Computed values

Compound, Symmetry, Functional, Result
β-LiSn, -, r2SCAN, B_0 39 GPa
KMg2Cl5, Cmcm, HSE06, calculated direct band gap 6.07 eV; calculated band gap including spin-orbit coupling 6.05 eV